With HSE06 hybrid DFT, we obtain for the point defect V_{O} in non-crystalline O₆₆.₆₇Zr₃₃.₃₃ (remark: this method failed its lab check; a learned potential made the glass) a site-to-site spread (1σ) of the (+2/-1) transition level above the valence band maximum of 0.09 eV.
Calculations on Si on N's site in amorphous Si3N4 with HSE06 hybrid DFT (remark: this method failed its lab check in oxides; a learned potential made the glass) yield a site-to-site spread (1σ) of the (+2/+1) transition level above the valence band maximum of 0.65 eV, a site-to-site spread (1σ) of the (+1/0) transition level above the valence band maximum of 0.63 eV, a site-to-site spread (1σ) of the (0/-1) transition level above the valence band maximum of 0.61 eV and a site-to-site spread (1σ) of the (+1/-1) transition level above the valence band maximum of 0.55 eV.